Computed values

r2SCAN+rVV10 gives Bi$_{3}$GaBa (Pmn2$_{1}$) a centroid of the occupied Bi 6s PDOS (E$_{F}$ = 0) of -10.97 eV, a Bi 6p orbital occupancy per atom of 3.4 and a centroid of the occupied Bi 6p PDOS (E$_{F}$ = 0) of -2.67 eV.
r2SCAN+rVV10 gives Bi$_{2}$InY (P4/mmm) a centroid of the occupied Bi 6s PDOS (E$_{F}$ = 0) of -11.09 eV, a Bi 6p orbital occupancy per atom of 3.3 and a centroid of the occupied Bi 6p PDOS (E$_{F}$ = 0) of -3.03 eV.
r2SCAN+rVV10 predicts that La$_{5}$TeS$_{4}$ (Immm) has a centroid of the occupied Te 5p PDOS (E$_{F}$ = 0) of -4.06 eV, a S 3p orbital occupancy per atom of 4.5 and a centroid of the occupied S 3p PDOS (E$_{F}$ = 0) of -4.60 eV.
r2SCAN+rVV10 gives AuLaS (R-3m) a centroid of the occupied S 3p PDOS (E$_{F}$ = 0) of -3.51 eV.
r²SCAN predicts that Ce3Y2ThS6 (C2/m) has a centroid of the occupied Th 5f PDOS (E$_{F}$ = 0) of -2.28 eV, a S 3p orbital occupancy per atom of 4.5 and a centroid of the occupied S 3p PDOS (E$_{F}$ = 0) of -5.07 eV.
r²SCAN predicts that Sc$_{2}$AsP (P4/mmm) has a centroid of the occupied P 3p PDOS (E$_{F}$ = 0) of -2.57 eV.